DFT results

At the r2SCAN level, Ca₄PdAg₃ (P4/mmm) shows an orbital-resolved DOS at EF for Ca 3d (eV⁻¹ per Ca atom) of 0.64, an orbital-resolved DOS at EF for Pd 4d (eV⁻¹ per Pd atom) of 0.073 and an orbital-resolved DOS at EF for Ag 4d (eV⁻¹ per Ag atom) of 0.027. At the r2SCAN+rVV10 level, C2/c Ta₆S(10-1)/P2₁/m HfSe₃(001) shows a shortest distance across the interface of 2.51 Å and an interface dipole Δ of -0.86 eV. At the r2SCAN+rVV10 and r2SCAN level, Cd3Se2S (Cc) shows a strongest IR peak position of 170 cm-1, an IIR of the strongest band of 237 km/mol, a summed IR intensity ΣI_IR of 1245 km/mol and a highest LO frequency of the IR-active modes of 287 cm-1. At the PBEsol+D3(BJ) level, CsSr₂O₆I (R-3) shows a calculated electronic band gap of 2.68 eV. At the r2SCAN + SOC level, free holes in Sr₂Sn₃O₈ (C2/m) (remark: The holes are so heavy that they may hop rather than move in bands, which the calculation assumes) shows a thermoelectric power at 900 K and a carrier density of 1e+18 cm⁻³ of 854 μV/K, a thermoelectric power at 900 K and a carrier density of 1e+19 cm⁻³ of 656 μV/K, a thermoelectric power at 900 K and a carrier density of 1e+20 cm⁻³ of 458 μV/K and a thermoelectric power at 900 K and a carrier density of 1e+21 cm⁻³ of 260 μV/K. According to r2SCAN, La3Mg4Ga4 (Immm) has an avg. Im ε_inter for λ from 800 to 2500 nm of 28. According to PBEsol, AgPtNiZn (I-4m2) has a DOS within ~0.2 eV of EF of 0.597 states/eV per atom, an average vF of 5.012 10⁵ m/s, an isotropic shear modulus μ (Hill approximation) of 41.56 GPa, a polycrystalline Young's modulus (Hill) of 115.8 GPa, an elastic stiffness c11 of 201.0 GPa and an elastic stiffness c12 of 179.1 GPa. At the r2SCAN level, La₂Au₂Sn (P4/mbm) shows a plasma frequency ωp of 3.84 eV, a Fermi velocity vF (rms) of 5.48 ×10⁵ m/s, a ρ0λ product of 18.9 ×10⁻¹⁶ Ω m², a minimum plasma frequency of 3.29 eV, a largest principal plasma frequency of 4.74 eV and a ρ0λ along the best axis of 12.4 ×10⁻¹⁶ Ω m². According to r2SCAN, Ir₂SnP (P2₁/c) has an ε2^inter(0.5 eV) of 32, an ε2^inter(0.75 eV) of 28, an ε2^inter(1 eV) of 28, an ε2^inter(1.25 eV) of 28, an ε2^inter(1.5 eV) of 25 and an ε2^inter(2 eV) of 23. At the r2SCAN level, YbNi₂ (Fd-3m) shows a L* value of 80, a CIE 1976 a* coordinate of -3, a colour coordinate b* of 8 and a CIELAB chroma of 8. According to r2SCAN+rVV10 with HSE06 band edges, a Se monovacancy (V_Se) in BaAsSe₃ (P2₁/c) (site 4e at 0.36 0.5 0.27) (remark: further charges may be stable) has an ε(1+/0) − Ev of 0.24 eV and an Ec − ε(1+/0) of 2.18 eV. At the r2SCAN+rVV10 level, the (010) surface plane of TeO₂ (tellurium dioxide) (C2/c) (Te-terminated, with 2 O beneath, from the bulk band edges) shows a surface EA of 2.34 eV. At the r2SCAN level, Ba₃SrOs₂O₉ (P-3m1) shows a ΔE_hull of 0.0 meV/atom, an E_coh per atom of 5.65 eV per atom, a crystallographic density Dx of 7.68 g cm⁻³ and an E_form (SOC) of -2.338 eV per atom. According to PBEsol, Fe₃Ir₂PdNi₆ (Pmm2) (+1.2% biaxial strain in the (001) plane) has a magnetic moment per atom of 1.10 μB per atom. According to r2SCAN, the B-Zn pair (B_Si–Zn_Si) in diamond cubic silicon (Fd-3m) has a pair binding energy for (B_Si-Zn_Si)× from B_Si′ + Zn_Si• (isolated defects minus complex) of 0.25 eV, a pair binding energy for (B_Si-Zn_Si)′ from B_Si′ + Zn_Si× (isolated defects minus complex) of 0.07 eV and a pair binding energy for (B_Si-Zn_Si)′′ from B_Si′ + Zn_Si′ (isolated defects minus complex) of -0.31 eV. According to r2SCAN, kyawthuite (bismuth antimonate) has a pressure coefficient of the band gap dE_g/dP of 89.6 meV/GPa, a calculated dE_g/d ln V of -7.56 eV, a calculated change in the smallest direct energy gap per unit volumetric strain of -8.32 eV and a bulk modulus (K) of 84.3 GPa. At the r2SCAN level, La₈NiAg₂ (C2/m) shows a stiffness matrix element C46 of 2.7 GPa. According to Boltzmann equation in PET-MAD, on a structure that the potential relaxed and DFT didn't, Na₂LiAs (R3m) (temperature: 300) has a direction-averaged lattice thermal conductivity at room temperature from the phonon BTE with a machine-learning interatomic potential of 1.89 W m⁻¹ K⁻¹, a highest principal lattice thermal conductivity at room temperature from the Peierls–Boltzmann equation with a machine-learned force field of 2.12 W m⁻¹ K⁻¹, a lowest principal lattice thermal conductivity (LTC) at room temperature from a phonon BTE calculation with a machine learning potential (MLP) of 1.43 W m⁻¹ K⁻¹, a κL,max/κL,min at room temperature (MLIP, BTE) of 1.48, a direction-averaged LTC in the isotopically pure limit at room temperature (MLP-based phonon BTE) of 1.90 W m⁻¹ K⁻¹ and a mode-averaged relative phonon linewidth ⟨Γ/ω⟩ (MLFF + BTE, 300 K) of 3.65 %. At the r2SCAN level, Se in place of Si at the interface of TiN(001) on Si(001) (1.35×10¹⁴ per cm²) (remark: a lone dopant may differ; an idealized interface; this method failed its lab check) shows an electron Schottky barrier height of 0.58 eV and a hole barrier height of 0.20 eV. According to r2SCAN+U, Ca₂FeAl₂Si₄BO₁₆ (P-1) has a magnetic moment per atom of 0.19 μB per atom. According to HSE06, substitutional Gd on the Sr site (Gd_Sr) in SrMgGe (Pnma) (remark: further charges may be stable; 4f levels left out) has an ε(1+/0) − Ev of 0.39 eV and an Ec − ε(1+/0) of 0.00 eV. According to SevenNet-l3i5 (machine-learned potential), AgTlO2 (R-3m) has an isotropic shear modulus μ (Hill approximation) of 19.29 GPa, a polycrystalline Young's modulus (Hill) of 54.14 GPa, an elastic stiffness c11 of 112.2 GPa, an elastic stiffness c12 of 65.04 GPa, an elastic stiffness c13 of 74.66 GPa and an elastic stiffness c33 of 233.7 GPa. At the r2SCAN0 level, HfMoO₄ (Cmmm) (remark: the magnetic order is undecided) shows a maximum on-site magnetic moment of 1.12 μB, a volume magnetization μ0M of 0.33 T and an energy advantage of parallel spin alignment over the best alternative arrangement of 0.0 meV per magnetic atom. According to r2SCAN, BaMg₂AuGe (I4mm) has a mean atoms-in-molecules (AIM) basin volume for Ba of 27.6 Å3, a mean atoms-in-molecules (AIM) basin volume for Mg of 8.0 Å3, a mean atoms-in-molecules (AIM) basin volume for Au of 41.3 Å3 and a mean atoms-in-molecules (AIM) basin volume for Ge of 39.7 Å3. According to r2SCAN, Nb₃V₂Si₃ (P6₃/mcm) has a real part ε1 of the complex permittivity for 633 nm light of 1.6 and an Im(ε) at 633 nm of 24. At the r2SCAN level, Mg₂RhPd (P4/mmm) shows a zz component of the Pd electric-field-gradient tensor in its principal axis system of -3.61 ×10²¹ V/m², an EFG asymmetry parameter η at the Pd site of 0.00, a Pd NQCC (absolute value) of 57.6 MHz and a highest Pd NQR frequency of 17.3 MHz. At the r2SCAN+D3(BJ) level, the SrAuP(100) surface (I4₁md) (4.3 Å film) shows a surface ionization potential (IP) of 1.99 eV. According to r2SCAN+rVV10, the Bi(0001)/rutile-type GeO₂(100) interface (remark: this method failed a lab check: a work of adhesion's change between two substrates) has an interface separation energy of 0.38 J m⁻², a work of adhesion (limited to the metal's work of cohesion) of 0.38 J m⁻² and a wetting angle of 78 degrees. According to r2SCAN, RbPuV₂O₈ (C2/m) has a ΔE_hull of 31 meV/atom, an E_coh per atom of 5.67 eV per atom and a crystallographic density Dx of 4.20 g cm⁻³. According to r2SCAN, SrZnC2N4 (P21/m) has an a of 3.602 Å, a unit cell dimension b of 6.367 Å and a lattice parameter c of 10.14 Å. According to r2SCAN+rVV10, Ca₂Sn₂Bi (P4/mbm) has a mean atoms-in-molecules (AIM) basin volume for Ca of 15.8 Å3, a mean atoms-in-molecules (AIM) basin volume for Sn of 38.4 Å3 and a mean atoms-in-molecules (AIM) basin volume for Bi of 40.9 Å3. At the r2SCAN level, Cu2InAlSeS3 (P1) (at 300 K) shows a 50% quantile of the κL-weighted phonon frequency distribution of 33 cm-1 and a 90% quantile of the κL-weighted phonon frequency distribution of 57 cm-1.